tetragonal Ga1 Hf4 Mo1 (space group #124) | OFR2 | volume of the conventional unit cell: 233.9 Å³ | number of formula units Z: 2
trigonal Ba1 Ga2 La1 Pd2 (space group #164) | HSE06 hybrid DFT | unit cell volume (6 atoms): 150.4 Å³
tetragonal Ca2 Mn1 O4 (space group #139) | r2SCAN meta-GGA | cell volume V (Z = 2): 160.4 Å³ | volume per atom: 11.46 Å³
orthorhombic B6 Ni12 Ra1 (space group #36) | r2SCAN meta-GGA | unit cell volume (Z = 4): 801.8 Å³
tetragonal As1 Li2 P1 Zn2 (space group #115) | DFT (PBE) | volume of the unit cell: 100.6 Å³ | number of formula units Z: 1
monoclinic Cd1 H1 K2 Sb1 (space group #11) | PET-OMAD-S (machine-learned potential) | unit cell volume: 281.6 Å³ | number of atoms in the cell: 10
cubic Ru1 Sc2 Si1 (space group #225) | DFT (PBE) | volume of the unit cell (16 atoms): 272.5 Å³
rhombohedral F3 Li1 Mn1 (space group #160) | r2SCAN+U | unit cell volume (hexagonal axes, 15 atoms): 172.1 Å³ | volume per atom: 11.47 Å³
orthorhombic Li2 Na2 Rb3 Te4 Tl1 (space group #42) | r2SCAN meta-GGA | unit-cell volume (Z = 4): 1641 Å³
trigonal C1 Cr4 N1 Zn2 (space group #164) | DFT (PBEsol) | cell volume V (Z = 1): 85.01 Å³
hexagonal La1 Pt1 Sb1 (space group #186) | rSCAN | unit-cell volume: 152.6 Å³ | number of formula units Z: 2 | volume per atom: 25.43 Å³
LiPdGa2 (space group Fm-3m) | DFT (PBE) | conventional cell volume: 236.8 Å³ | number of atoms in the cell: 16
Ti (space group Fm-3m) | DFT (PBE) | unit cell volume: 69.35 Å³ | number of atoms in the cell: 4
hexagonal Cu1 Fe1 Si1 (space group #194) | PET-OMat-S (machine-learned potential) (remark: not the ground state) | volume of the unit cell: 69.25 Å³ | number of atoms in the cell: 6
hexagonal Ga3 Nb4 (space group #191) | HSE12 | unit cell volume (7 atoms): 113.4 Å³
orthorhombic Mn1 Ni5 Pt6 (space group #71) | r2SCAN meta-GGA | volume of the conventional unit cell (24 atoms): 321.8 Å³
tetragonal As1 In4 Sb3 (space group #121) | DFT (PBEsol) | unit cell volume: 527.1 Å³ | number of formula units Z: 2 | volume per atom: 32.94 Å³
tetragonal Nb1 Pd6 Sb1 (space group #123) | r2SCAN meta-GGA | cell volume V (Z = 1): 126.4 Å³
orthorhombic Nb1 P2 Ta1 (space group #25) | PET-OMat-S (machine-learned potential) | unit cell volume: 128.5 Å³ | number of formula units Z: 2 | volume per atom: 16.06 Å³
thorite (ThSiO₄) | HSE06 hybrid DFT | unit cell volume: 321.8 Å³ | number of formula units Z: 4
BaSrAu4Ag2Zn4 (space group C2/m) | HISS | unit-cell volume: 524.0 Å³ | number of formula units Z: 2
trigonal Cd2 Hg1 S2 Te1 (space group #156) | r2SCAN meta-GGA | cell volume V (6 atoms): 171.8 Å³
Cu8Bi (space group P-1) | r2SCAN meta-GGA | unit cell volume: 1026 Å³ | number of formula units Z: 8 | volume per atom: 14.25 Å³
orthorhombic Co1 La1 Ni4 (space group #65) | DFT (PBEsol) | volume of the unit cell (12 atoms): 164.6 Å³
tetragonal Cu1 F6 Zr1 (space group #87) | r2SCAN meta-GGA | volume of the unit cell (16 atoms): 251.5 Å³
monoclinic Ag1 Cu1 F8 Pd2 (space group #12) | r2SCAN+U | unit cell volume: 325.2 Å³ | number of formula units Z: 2
tetragonal Ag16 Al8 Ga7 S32 V1 (space group #82) | r2SCANh | unit cell volume: 2738 Å³ | number of atoms in the cell: 128
Rb2WMoN4 (space group I-4) | r2SCAN meta-GGA | cell volume V: 310.6 Å³ | number of formula units Z: 2
rhombohedral ordered SnSi₂.₅Ge₂.₅C (space group #160) | DFT (PBE) | volume of the unit cell (hexagonal axes, 42 atoms): 857.1 Å³
CuAu3 (space group Pm-3m) | PET-OMat-S (machine-learned potential) | cell volume: 65.90 Å³ | number of formula units Z: 1
ThHf2N4 (space group Cmcm) | r2SCAN meta-GGA | volume of the unit cell: 372.1 Å³ | number of formula units Z: 4
cubic Co1 F6 Tl1 (space group #225) | HSE06 hybrid DFT | conventional cell volume (Z = 4): 535.4 Å³